Computed values

Compound & Space group & System & Theory & Remark & ΔE$_{sub}$ [eV] \\
\hline
Cr3Si-type AlMo$_3$ & - & substitutional zinc impurity at the aluminum site (Zn$_{\mathrm{Al}}$), 1/8 substitution & r²SCAN+D3(BJ) & - & 1.00 \\
Ni$_2$ZrGe$_3$ & I4/mmm & substitutional arsenic impurity at the germanium site (As$_{\mathrm{Ge}}$) (5-fold site), 1/12 substitution & DFT (LDA) & doubtful: it includes the strain energy of another functional's geometry & -0.45 \\